Ba4O3 (P-43m), at a temperature of 300 K
functional: r²SCAN+rVV10
median heat-carrier MFP: 44 nm
median speed of heat-carrying phonons: 1.7 km s⁻¹
median lifetime of heat-carrying phonons: 25 ps

FeTa4Se8 (P63/mmc)
functional: r²SCAN
formation energy: -0.88 eV/atom

Zn3Al5(001) surface (P4/mmm), top layer Zn, then Zn and Zn and, on the other side, top layer Al, then Al, Al, Al and Al
functional: r²SCAN
mean E_surf: 1.06 J m⁻²
tensile surface stress averaged over both faces and all in-plane directions: 1.8 N/m

CaInP (P3m1)
functional: r²SCAN+rVV10
formation energy: -0.81 eV/atom

Co3InSn5 (P6/mmm), 119Sn nuclear gamma resonance (NGR) spectrum
functional: r²SCAN
site-averaged isomer shift δIS (CaSnO3 or SnO2 reference): 2.14 mm/s

InAu2Bi (Pm)
functional: HSE06
remark: doubtful: it relaxed to a cell whose proportions differ from the given one's by over 8%
calculated Eg: 0.00 eV

Gd3Y13O24 (P1)
functional: r²SCAN
elastic stiffness constant C11: 241 GPa
elastic stiffness constant C12: 99.7 GPa
elastic stiffness constant C13: 99.8 GPa
elastic stiffness constant C22: 238 GPa
elastic stiffness constant C23: 105 GPa
elastic stiffness constant C33: 238 GPa

Ba4PbS5 (I4)
functional: r²SCAN+rVV10
average Bader charge of Ba: 1.46 e
average Bader charge of Pb: 1.00 e
average Bader charge of S: -1.37 e

orthorhombic Ba(H2PO4)2
functional: r²SCAN
energy separation between the two highest valence bands: 0.00 eV

Zn5FeScO8 (R3m)
functional: r²SCAN+U
density ρ: 5.27 g cm⁻³
energy relative to competing phases: 15 meV per atom

Rb3K3HgBr8 (R-3m)
functional: r²SCAN+rVV10
formation energy: -1.68 eV/atom

Ba2Au6ZnAl (R-3m)
functional: r²SCAN
Ba 5p orbital occupancy per atom: 6.0
EF-referenced center of mass of the occupied Ba 5p partial DOS: -14.17 eV
Au 5d orbital occupancy per atom: 9.8
EF-referenced center of mass of the occupied Au 5d partial DOS: -4.64 eV
Zn 3d orbital occupancy per atom: 10
EF-referenced center of mass of the occupied Zn 3d partial DOS: -7.60 eV